* MgMnGa [P21/m]: r²SCAN mass density 4.80 g/cm^3
* amorphous Zn₀.₆₃In₀.₁₆Si₀.₁₁Sn₀.₁O₁.₂₉: r2SCAN+rVV10 (remark: a learned potential made the glass) ρ 5.628 g/cm^3, tensile modulus 104.509 GPa, average cation coordination 4.624, mean nearest-neighbour bond distance 1.999 Å, formation energy per atom -1.832 eV per atom
* Al2PSb [R-3m]: GGA-PBEsol mass density 4.439 g/cm^3, mean nearest-neighbour (NN) spacing 2.613 Å, lattice parameter along the a axis 3.673 Å, lattice parameter c 19.86 Å, average distance from the Al site to its 3 nearest neighbors 2.527 Å
* K₅La₃As₂S₂ [P3̄m1]: r2SCAN+rVV10 mass density 2.74 g/cm^3, energy relative to competing phases 22 meV per atom, cohesive energy of the solid 3.80 eV per atom, DOS at EF 0.35 per eV per atom